Simulation summary

compound	symmetry	functional	remark	result
ZrMnSi	Pnma	DFT (r2SCAN)	only rough, in a semimetal	ratio of the second-greatest to the greatest of the three principal plasma energies 0.80
Bi3AsTe2	C2/c	r2SCAN+rVV10	-	ratio of the second-greatest to the greatest of the three principal plasma energies 0.69; share of sunlight that a flat surface absorbs 19 %; transmittance of daylight through a film 200 nm thick 0.00 %; plasmonic quality −ε1/ε2 at 555 nm 1.69; reflectance at 555 nm 83 %; contrast of the reflectance between polarisations at 555 nm 4 points
Nb₃W₂Mo₄	P3̄m1, No. 164	DFT (r2SCAN)	-	ratio of the second-greatest to the greatest of the three principal plasma energies 1; share of sunlight that a flat surface absorbs 34 %; transmittance of daylight through a film 10 nm thick 17 %; plasmonic quality −ε1/ε2 at 532 nm 0.00; reflectance at 532 nm 56 %; contrast of the reflectance between polarisations at 532 nm 0 points
TiTa₆Mo₅	Cmmm, No. 65	r2SCAN+rVV10	-	ratio of the second-greatest to the greatest of the three principal plasma energies 0.86; share of sunlight that a flat surface absorbs 34 %; transmittance of daylight through a film 10 nm thick 26 %; plasmonic quality −ε1/ε2 at 633 nm 0.15; reflectance at 633 nm 54 %; contrast of the reflectance between polarisations at 633 nm 3 points
yttrium sesquicarbide (Y₂C₃)	I4̄3d, No. 220	DFT (r2SCAN)	only rough, in a semimetal	ratio of the second-greatest to the greatest of the three principal plasma energies 1
CoTi₄S₈	C2/m, No. 12	DFT (r2SCAN)	-	ratio of the second-greatest to the greatest of the three principal plasma energies 1; share of sunlight that a flat surface absorbs 62 %; transmittance of daylight through a film 10 nm thick 41 %; plasmonic quality −ε1/ε2 at 633 nm 0.00; reflectance at 633 nm 37 %; contrast of the reflectance between polarisations at 633 nm 6 points